Simulation summary

Within r²SCAN, Mo1 Si1 Ta1 (P-62m) is found to have an electronic DOS in a window of about ±0.2 eV centered on the Fermi energy of 0.321 states/eV per atom.
Within r²SCAN, amorphous hafnium lanthanum oxide (Hf0.81La0.19O1.905) (remark: a learned potential made the glass) is found to have a static dielectric constant of 20.6.
Within r2SCAN+rVV10, As1 Cs1 Hg1 S3 (P21/c) (at 300 K) is found to have a median free path ℓ of the phonons that carry heat of 19 nm, a median phonon group velocity (heat-carrying modes) of 1.3 km/s and a median phonon lifetime (heat-carrying modes) of 11 ps.
Within r2SCAN+rVV10, Pa1 Sc1 Te4 (C2/m) is found to have an average electron effective mass of 10.00 m₀.
Ag2 Cd1 Se2 Si1 Te2 (C2) was studied in r²SCAN, where its crystallographic density Dx equals 5.62 g cm⁻³, its decomposition energy ΔEd (compound minus competing phases) equals 54 meV per atom and its cohesive energy of the solid equals 2.96 eV per atom.
B1 Ba1 F1 O3 Zn1 (P-6) (+3% biaxial strain in the (11-20) plane, other dimensions held) was studied in GGA-PBEsol, where its wavenumber of the lowest-lying optical phonon at the Brillouin zone centre (negative if imaginary) equals 87.43 cm^-1, its average ε∞ equals 3.068 and its zero-frequency electronic refractive index (directional average) equals 1.752.
Within HSE, Ag3 Bi1 Se3 (R3c) is found to have a calculated E_gap of 1.1 eV.
Within r²SCAN, Ag7 Cr1 (I4/mmm) (remark: not the ground state) is found to have a magnetic moment per atom of 0.0 μ_B/atom.
Co4 Cu1 In1 Se8 (F-43m) was studied in r2SCAN + spin-orbit coupling, where its spin-orbit split-off energy equals 0.38 eV, its spin-orbit-induced spin splitting in the valence band equals 0.00 meV and its conduction-electron spin splitting equals 0.00 meV.
Si vacancy in Al2SiTe (I-42d) was studied in r2SCAN+rVV10 with HSE06 band edges (remark: further charges may be stable), where its (2+/0) transition level above the valence band equals 0.28 eV, its (2+/0) transition level below the conduction band equals 1.31 eV, its (0/-) acceptor level above the valence band equals 1.13 eV, its (0/-) acceptor level below the conduction band equals 0.45 eV, its (-/2-) double acceptor level above the valence band equals 1.24 eV and its (-/2-) double acceptor level below the conduction band equals 0.34 eV.
Holes in In2 S5 (Cc) was studied in HSE06 + spin-orbit coupling, where its Seebeck coefficient S at T = 900 K and doping concentration 1e+18 cm⁻³ equals 749 uV/K, its Seebeck coefficient S at T = 900 K and doping concentration 1e+19 cm⁻³ equals 550 uV/K, its Seebeck coefficient S at T = 900 K and doping concentration 1e+20 cm⁻³ equals 352 uV/K and its Seebeck coefficient S at T = 900 K and doping concentration 1e+21 cm⁻³ equals 154 uV/K.
Ca1 Pt5 (P6/mmm) was studied in r²SCAN, where its plasma energy ħω_p equals 5.1 eV, its rms Fermi velocity equals 0.60 ×10⁶ m/s, its electron–phonon coupling-weighted log-average phonon energy ħω_log equals 9.7 meV, its α²F(ω)/ω-weighted RMS phonon energy equals 12 meV, its electron-phonon coupling constant λ times mean square phonon energy equals 53 meV² and its λ-weighted median phonon energy equals 9.6 meV.
C1 Ge3 Tm5 (P63/mcm) was studied in r²SCAN, where its Tm 5d PDOS at EF (states/eV/Tm atom) equals 0.64, its Ge 4s PDOS at EF (states/eV/Ge atom) equals 0.008, its Ge 4p PDOS at EF (states/eV/Ge atom) equals 0.62 and its C 2p PDOS at EF (states/eV/C atom) equals 0.72.
Within r²SCAN, SrCa3Te2S2 (Cmmm) (+1.5% biaxial strain in the (001) plane, other dimensions held) is found to have a wavenumber of the lowest-lying optical phonon at the Brillouin zone centre (negative if imaginary) of -61.00 cm^-1, an average ε∞ of 5.099 and a zero-frequency electronic refractive index (directional average) of 2.258.
O6 Ru1 Sc1 Sr1 (P312) was studied in r²SCAN, where its Im ε_inter at ħω = 3 eV equals 3.3 and its Im ε_inter at ħω = 5 eV equals 0.14.
Within r²SCAN, Ga1 Mg2 O6 V1 (R3) is found to have an average electron effective mass of 1.47 m₀.